hybrid DFT (HSE06) run on Nb3VO10 (P1), (001) in-plane biaxial strain of +1.6% finished: calculated band gap = 3.41 eV
DFT (r2SCAN) run on La2AuGe3 (C2/m) finished: calculated band gap = 0.00 eV
DFT-LDA run on Pb3O4 (lead(II,IV) oxide) (Pbam), (100) in-plane biaxial strain of -1.5% finished: calculated band gap = 0.75 eV [lab value: unstrained Pb3O4 (P42/mbc): band gap = 2.1 eV (diffuse reflectance spectroscopy)]
hybrid DFT (HSE06) run on AgCuAuTaTe4 (P-42m) finished: calculated band gap = 1.42 eV
hybrid DFT (HSE06) run on CaBi2Mg2Si3O12 (I41/acd) finished: calculated band gap = 4.42 eV
hybrid DFT (HSE06) run on wurtzite ZnS (P63mc), +4.5% shear strain between [0001] and [11-20] finished: calculated band gap = 3.38 eV [lab value: unstrained ZnS (2H, P63mc): band gap = 3.91 eV (2 K, gap at Gamma)]
DFT-LDA run on (100)-oriented Na2TlPO4 surface (I-42m), slab thickness = 14.1 Å finished: calculated band gap = 2.21 eV
DD-PBE0 run on SrCaHgF6 (Imm2) finished: calculated band gap = 7.54 eV
DFT (PBEsol) run on InAlP2 (P3m1), +3% biaxial strain in the (0001) plane, other dimensions held finished: calculated band gap = 1.28 eV [lab value: Al0.5In0.5P (alloy, F-43m): smallest direct gap = 2.61 eV (film, 6e+17 carriers per cm³, p-type cladding layer in laser structure, photoreflectance)]
hybrid DFT (HSE06) run on LaSi2P6 (Cmc21) finished: calculated band gap = 1.45 eV
hybrid DFT (HSE06) run on Nb10CoIr (C2/m) finished: calculated band gap = 0.00 eV
hybrid DFT (HSE06) run on Fr2KAt3 (P-3m1) finished: calculated band gap = 3.75 eV
DFT (r2SCAN) run on CuHfO3 (P-1) finished: calculated band gap = 0.42 eV
DFT (PBEsol) run on (101)-oriented Zr4CoAg surface (P4/mcc), slab thickness = 8.3 Å finished: calculated band gap = 0.00 eV
hybrid DFT (HSE06) run on CsHoO2 (P6_3/mmc) (remark: 4f levels left out) finished: calculated band gap = 4.16 eV
hybrid DFT (HSE06) run on Ta3SI7 (P3m1) finished: calculated band gap = 1.25 eV